Simulation summary

Q: What does LAK give for CaTiSeO6 in P-31c (remark: doubtful: it includes the strain energy of another functional's geometry)?
A: The relative energy vs. P312 ordering is -3.954 meV atom⁻¹.